Simulation summary

magnesium cobaltite (Fd$\bar{3}$m), temperature: 300 | HSE | phonon thermal conductivity along c at 300 K from Boltzmann transport calculations with the HSE06 hybrid functional: 73.20 W m-1 K-1
RbPHS$_{3}$ (C2/m) | r²SCAN | mean Bader basin volume V$_{Bader}$ of Rb: 28.7 Å^3 | mean Bader basin volume V$_{Bader}$ of P: 10.9 Å^3 | mean Bader basin volume V$_{Bader}$ of H: 3.9 Å^3 | mean Bader basin volume V$_{Bader}$ of S: 32.8 Å^3
CrIr$_{3}$ (Pm$\bar{3}$m), point defect Ru$_{Ir}$, 1-in-24 replacement | GGA-PBEsol (remark: doubtful) | substitution energy: 0.33 eV
ScHfFeCo (P4mm) | r²SCAN | mean atomic volume: 15.4 Å³/atom
La$_{2}$VTe$_{4}$ (Imma) | r2SCAN+rVV10 | maximum local magnetic moment: 2.58 μB | magnetization: 0.00 T | energy gain of the FM state over the most stable alternative spin configuration: -5 meV per magnetic atom
Ca$_{3}$Rh$_{4}$Ge$_{4}$ (I$\bar{4}$3m) | r²SCAN | Ca 3d PDOS at E$_{F}$ (states/eV/Ca atom): 0.27 | Rh 4d PDOS at E$_{F}$ (states/eV/Rh atom): 0.37 | Ge 4s PDOS at E$_{F}$ (states/eV/Ge atom): 0.040 | Ge 4p PDOS at E$_{F}$ (states/eV/Ge atom): 0.33
amorphous (La$_{2}$O$_{3}$)$_{0.342}$(TiO$_{2}$)$_{0.658}$ | r2SCAN+rVV10 (remark: a learned potential made the glass) | Born effective charge averaged over La atoms: 4.29 e | Born effective charge averaged over O atoms: -2.52 e | Born effective charge averaged over Ti atoms: 4.51 e
Mg$_{8}$IrAu$_{2}$ (C2/m) | r²SCAN | ρλ product along the least favorable axis: 19.2 ×10⁻¹⁶ Ω m²
vanadium aluminum carbide MAX phase | revTPSS | mean atomic volume: 11.8 Å³/atom
Rb2SrPbSb2 (Ibam) | r2SCAN+rVV10 | Sr quadrupolar coupling constant C$_{Q}$ (absolute value): 17.5 MHz | highest nuclear quadrupole resonance frequency of strontium: 2.88 MHz | EFG V$_{zz}$ (Pb): -9.84 ×10²¹ V/m² | EFG asymmetry (Pb): 0.10 | EFG V$_{zz}$ (Sb): -18.6 ×10²¹ V/m² | EFG asymmetry (Sb): 0.99
Cs2Mn3ScF12 (R-3m) | HSE | largest absolute integrated magnetization in any Mn atomic sphere: 3.96 μB
RhAsS (Pca21), (010) surface, ending in S over Rh | r²SCAN | surface energy γ: 0.94 J/m^2